Calculated properties

* triclinic BaCuCo2F8 (barium copper cobalt fluoride) (No. 2): HSE06 hybrid DFT sizes of the largest moments within atomic spheres (Co) 2.59 μB, sizes of the largest moments within atomic spheres (Cu) 0.83 μB
* C40 CrSi2 (No. 180), In_Si defect, under the most favorable growth conditions for the defect: r2SCAN with HSE06 band edges (remark: further charges may be stable) formation energy with Fermi level in mid gap 2.38 eV
* monoclinic ScSe2 (scandium selenide) (No. 12): r2SCAN+SOC (remark: The undoped crystal's own electrons and holes change the coefficient by 10 μV/K or more up to 10¹⁹ per cm³ at 600 K and up to 10¹⁹ at 900 K, and the second set's often at heavier doping and lower temperature too. Those values hang on the gap, and on giving electrons and holes the same relaxation time. r2SCAN usually makes a gap too narrow. HSE06 gives these bands a gap of 0.87 eV) undoped Seebeck coefficient (best conducting, 300 K) 342 μV/K, undoped Seebeck coefficient (best conducting, 600 K) 219 μV/K, undoped Seebeck coefficient (best conducting, 900 K) -117 μV/K, undoped Seebeck coefficient (second, 300 K) -165 μV/K, undoped Seebeck coefficient (second, 600 K) -127 μV/K, undoped Seebeck coefficient (second, 900 K) 165 μV/K
* cubic Ti3VN (titanium vanadium nitride) (No. 221): r2SCAN meta-GGA electrons per atom (filled shells, Ti 3d) 2.8, band centre from the Fermi level (filled shells, Ti 3d) -1.81 eV, electrons per atom (filled shells, V 3d) 3.8, band centre from the Fermi level (filled shells, V 3d) -1.37 eV, electrons per atom (filled shells, N 2p) 4.2, band centre from the Fermi level (filled shells, N 2p) -5.31 eV
* monoclinic ScLuS2O6ClF (No. 6): GGA-PBEsol (remark: doubtful) electron effective mass 1.82 electron masses
* Zn4Se3S (P-43m): r2SCAN+rVV10 formation energy -0.86 eV per atom
* monoclinic Tl2Ca3Br8 (thallium calcium bromide) (No. 12): r2SCAN+rVV10 energy above hull 40 meV/atom, cohesive energy 3.65 eV/atom, density 4.14 g/cm³, formation energy with spin-orbit coupling -1.833 eV/atom
* Y2RhIrZn (Imm2): r2SCAN meta-GGA absorption of a small sphere in water (400 to 700 nm) 15 μm²/μm³, absorption of a small sphere in water (700 to 1350 nm) 6.2 μm²/μm³
* orthorhombic Ti3Pt2NiGe3 (titanium platinum nickel germanide) (No. 44): GGA-PBEsol lowest optical phonon at the zone centre (negative if imaginary) 96.71 cm⁻¹
* cubic ZrFe4In intermetallic (No. 216): r2SCAN meta-GGA states at the Fermi level 1.04 per eV per atom
* MnTa2Se4 (C2/m), at 600 K: r2SCAN meta-GGA median speed (heat carriers along the best direction) 1.5 km/s, median lifetime (heat carriers along the best direction) 3.9 ps
* tetragonal HgAl11NbTaTi2 (No. 123): GGA-PBEsol density of states within about 0.4 eV of the Fermi level 0.427 states/eV per atom